Calculated properties

- MgLaAlO4 (Aem2, No. 39): DFT (r2SCAN) ΔEf -3.20 eV per atom
- Al4CO4 (Cmc21, No. 36), vacant Al site, site 8b at 0.23 0.34 0.79: hybrid DFT (HSE06) (remark: further charges may be stable) (-3/-2) level relative to the valence band maximum 5.18 eV, (-3/-2) level's depth below the conduction band minimum 0.00 eV
- cubic ScN (100) on a tetragonal ZrGeO4 (001) substrate: r2SCAN+rVV10 with HSE06 band edges VBO (ScN − ZrGeO4) 3.82 eV, CBO (ScN − ZrGeO4) -1.08 eV
- GaGeO3 (P-31m, No. 162), -3.6% uniaxial strain along [11-20], other dimensions held: DFT (r2SCAN) lowest zone-center optical phonon frequency (negative if imaginary) 147.8 cm⁻¹, ε∞ (isotropic average) 3.649, n∞ (orientational average) 1.910